We ran PBEsol on Sc2MnCuSi4 in Amm2, No. 38 and found that its density is 4.697 g/cm³, its average nearest-neighbor distance is 2.457 Å, its cell length a is 6.160 Å, its unit-cell parameter b is 3.900 Å, its lattice parameter c is 9.439 Å and its Si-site bond length averaged over the 12 nearest neighbours is 2.736 Å. When SiAs2S5 in P21/c, No. 14 is calculated with r2SCAN+rVV10, the density is 2.92 g/cm³ and the cohesive energy is 3.66 eV per atom. When AcCrO3 in Pm-3m, No. 221 is calculated with r²SCAN, the density is 8.91 g/cm³ and the cohesive energy is 6.28 eV per atom. We ran r²SCAN on MgB10H8 in C2/c, No. 15 and found that its density is 0.89 g/cm³, its signed distance to the hull of all other phases (positive above) is 94 meV atom⁻¹ and its cohesive energy is 4.50 eV per atom. When LuRuIn5 in P4/mmm, No. 123 is calculated with r²SCAN, the density is 9.013 g/cm³, the average nearest-neighbor distance is 2.867 Å, the cell length a is 4.592 Å, the lattice parameter c is 7.427 Å and the Lu-site bond length averaged over the 12 nearest neighbours is 3.217 Å. When non-crystalline Ge43S21Te36 is calculated with r2SCAN+rVV10 (remark: a learned potential made the glass), the density is 4.757 g/cm³, the E-modulus is 26.533 GPa, the average number of nearest neighbors per atom is 2.823, the mean bond length is 2.542 Å and the ΔE_form is -0.045 eV per atom. We ran r²SCAN on Sc8As6Se in Fm-3m, No. 225 and found that its density is 4.62 g/cm³, its signed distance to the hull of all other phases (positive above) is 59 meV atom⁻¹, its cohesive energy is 4.96 eV per atom and its density of states at the Fermi energy is 0.35 per eV per atom. When BeSn(PO4)2 in C2, No. 5 is calculated with r²SCAN, the density is 4.03 g/cm³, the signed distance to the hull of all other phases (positive above) is 78 meV atom⁻¹ and the cohesive energy is 5.34 eV per atom. When BaSnF6 in R-3m, No. 166 is calculated with HSE06, the density is 4.975 g/cm³, the average nearest-neighbor distance is 2.079 Å, the cell length a is 7.558 Å, the lattice parameter c is 7.489 Å and the Sn-site bond length averaged over the 6 nearest neighbours is 1.974 Å. Measurements on Rb2Te (phase not stated) find a density of 3.62 g/cm³ (pycnometric). When antifluorite Rb2Te in Fm-3m is calculated with r²SCAN, the density is 3.17 g/cm³, the signed distance to the hull of all other phases (positive above) is -168 meV atom⁻¹ and the cohesive energy is 2.46 eV per atom. When a-Co18Fe69Y13 is calculated with r²SCAN (remark: a learned potential made the glass), the density is 7.12 g/cm³. We ran r²SCAN on Bi4Sc2In6Ga4O21 in Cm, No. 8 and found that its density is 7.14 g/cm³, its signed distance to the hull of all other phases (positive above) is 93 meV atom⁻¹, its cohesive energy is 4.70 eV per atom and its density of states at the Fermi energy is 0.05 per eV per atom. We ran r²SCAN on La6Sn2Ge in Amm2, No. 38 and found that its density is 6.51 g/cm³. We ran r²SCAN on Zr2VMn3 in P63/mmc, No. 194 and found that its density is 6.66 g/cm³, its signed distance to the hull of all other phases (positive above) is 5 meV atom⁻¹, its cohesive energy is 4.45 eV per atom and its density of states at the Fermi energy is 0.70 per eV per atom. We ran r²SCAN on AgGa5 in Cmmm, No. 65 (remark: elastically unstable) and found that its density is 7.18 g/cm³. Experimentally, ThGe2 (ZrSi2 type, Cmcm) has a density of 8.64 g/cm³ (pycnometry). When ThGe2 in Cmmm, No. 65 is calculated with r²SCAN, the density is 8.88 g/cm³, the signed distance to the hull of all other phases (positive above) is -50 meV atom⁻¹, the cohesive energy is 5.24 eV per atom and the density of states at the Fermi energy is 0.32 per eV per atom. We ran r²SCAN on Ga2Si2O7 in C2/c, No. 15 and found that its density is 4.21 g/cm³, its signed distance to the hull of all other phases (positive above) is 27 meV atom⁻¹ and its cohesive energy is 5.74 eV per atom. We ran r2SCAN+U on Fe3PaO8 in Cmmm, No. 65 and found that its density is 6.33 g/cm³ and its signed distance to the hull of all other phases (positive above) is 160 meV atom⁻¹. We ran r²SCAN on Ni2Ge in Pnma, No. 62 and found that its density is 9.10 g/cm³, its signed distance to the hull of all other phases (positive above) is 3 meV atom⁻¹, its cohesive energy is 4.65 eV per atom and its density of states at the Fermi energy is 0.51 per eV per atom. When HgAsF6 in R-3, No. 148 is calculated with r2SCAN+rVV10, the density is 5.67 g/cm³, the signed distance to the hull of all other phases (positive above) is 89 meV atom⁻¹ and the cohesive energy is 3.15 eV per atom. When LuFeZn4 in F-43m is calculated with r²SCAN, the density is 8.993 g/cm³, the average nearest-neighbor distance is 2.653 Å, the cell length a is 7.138 Å and the Fe-site bond length averaged over the 16 nearest neighbours is 2.990 Å. We ran r²SCAN on cubic Laves phase PrFe2 and found that its density is 7.82 g/cm³. When Ba2SrLaZr2Ti2N8 in P4mm is calculated with r2SCAN+rVV10, the density is 5.79 g/cm³, the signed distance to the hull of all other phases (positive above) is 82 meV atom⁻¹, the cohesive energy is 6.02 eV per atom and the density of states at the Fermi energy is 0.24 per eV per atom. We ran r2SCAN+rVV10 on PdTiS2 in R3m, No. 160 and found that its density is 5.34 g/cm³, its signed distance to the hull of all other phases (positive above) is 60 meV atom⁻¹, its cohesive energy is 4.99 eV per atom and its density of states at the Fermi energy is 0.15 per eV per atom. We ran r2SCAN+rVV10 on Sc4TiN5 in I4/mmm, No. 139 and found that its density is 4.54 g/cm³, its signed distance to the hull of all other phases (positive above) is 15 meV atom⁻¹, its cohesive energy is 6.78 eV per atom and its density of states at the Fermi energy is 0.15 per eV per atom. When Er2Fe3Ga in R-3m, No. 166 is calculated with r²SCAN, the density is 9.52 g/cm³, the signed distance to the hull of all other phases (positive above) is 74 meV atom⁻¹ and the density of states at the Fermi energy is 0.64 per eV per atom. When CuBi in Pmma, No. 51 is calculated with optB86b-vdW, the density is 10.41 g/cm³ and the density of states at the Fermi energy is 0.34 per eV per atom. When In3Ga in P4/mmm, No. 123 is calculated with r²SCAN, the density is 7.09 g/cm³. We ran r²SCAN on Au6Ni5 in Immm, No. 71 and found that its density is 15.01 g/cm³, its average nearest-neighbor distance is 2.602 Å, its cell length a is 4.167 Å, its unit-cell parameter b is 6.317 Å, its lattice parameter c is 12.40 Å and its mean first-shell distance at the Ni site is 2.704 Å. We ran r²SCAN on ZnInGaS4 in I-4, No. 82 and found that its density is 3.94 g/cm³, its signed distance to the hull of all other phases (positive above) is 3 meV atom⁻¹ and its cohesive energy is 3.50 eV per atom. When amorphous Hf51Al49 oxynitride with 36% N is calculated with r2SCAN+rVV10 (remark: a learned potential made the glass), the density is 7.26 g/cm³. When MgHgSe2 in Pmn21, No. 31 is calculated with r²SCAN, the density is 5.73 g/cm³, the signed distance to the hull of all other phases (positive above) is 16 meV atom⁻¹ and the cohesive energy is 2.66 eV per atom.